1. tetragonal CaPd2PtB (space group P4mm): DFT (r2SCAN) C11 199 GPa, C12 113 GPa, C13 118 GPa, C33 188 GPa, C44 19.4 GPa, C66 77.7 GPa
2. rhombohedral potassium cyanide (space group R3m): DFT (r2SCAN) C11 26.1 GPa, C12 14.9 GPa, C13 12.3 GPa, C33 64.5 GPa, C44 4.7 GPa, C14 0.5 GPa
3. Mn3TiO8 (space group R-3m): r2SCAN+U+rVV10 C11 376 GPa, C12 71.6 GPa, C13 23.9 GPa, C33 47.3 GPa, C44 14.7 GPa, C14 4.3 GPa
4. triclinic BaAg2GeTeS3 (space group P1): r2SCAN+rVV10 C44 18.9 GPa, C55 16.3 GPa, C66 16.6 GPa, C14 -3.8 GPa, C15 6.4 GPa, C16 -6.1 GPa
5. orthorhombic AgTaS3 (space group Cmcm): DFT (r2SCAN) C11 188 GPa, C12 41.6 GPa, C13 52.2 GPa, C22 116 GPa, C23 74.9 GPa, C33 239 GPa
6. monoclinic Mg4Pd2Sn3 (space group C2/m): DFT (r2SCAN) C46 -12.4 GPa
7. orthorhombic Mn4Fe3Al (space group Immm): DFT (r2SCAN) C11 125 GPa, C12 85.4 GPa, C13 107 GPa, C22 208 GPa, C23 41.5 GPa, C33 222 GPa
8. monoclinic GeSi (space group C2/m): DFT (r2SCAN) C46 0.3 GPa
9. monoclinic RbAuBr3 (space group C2/m): r2SCAN+rVV10 C44 7.4 GPa, C55 11.3 GPa, C66 6.5 GPa, C15 2.8 GPa, C25 -7.1 GPa, C35 0.0 GPa
10. Rb3La3PaSe8 (space group R-3m): r2SCAN+rVV10 C11 67.6 GPa, C12 20.1 GPa, C13 17.7 GPa, C33 43.2 GPa, C44 16.7 GPa, C14 -6.2 GPa
11. tetragonal BaTiN2 (space group P4/nmm): DFT (r2SCAN) C11 192 GPa, C12 139 GPa, C13 63.0 GPa, C33 133 GPa, C44 36.0 GPa, C66 128 GPa
12. monoclinic Ga2(HPO3)3·4H2O (space group P21): DFT (r2SCAN) C46 3.9 GPa
13. Ca2Fe2Co3C4 (space group Fmmm): DFT (r2SCAN) C44 105 GPa, C55 129 GPa, C66 73.9 GPa
14. monoclinic C6H8CaO7 (space group C2/m): r2SCAN+rVV10 (remark: elastically unstable) C44 -1.7 GPa, C55 20.5 GPa, C66 25.6 GPa, C15 19.4 GPa, C25 2.3 GPa, C35 17.0 GPa
15. C4H6N6O3 (space group C2/c): r2SCAN+rVV10 C44 10.5 GPa, C55 6.7 GPa, C66 20.0 GPa, C15 0.5 GPa, C25 4.2 GPa, C35 -2.8 GPa
16. orthorhombic LaNiRu (space group Imma): DFT (r2SCAN) C44 46.0 GPa, C55 35.4 GPa, C66 25.0 GPa